DFT results

Calculations on InTi4N3 (space group P63/mmc) with r²SCAN yield a superconducting critical temperature Tc at μ* = 0.10 of 0.00 K and a superconducting critical temperature Tc at μ* = 0.16 of 0.00 K.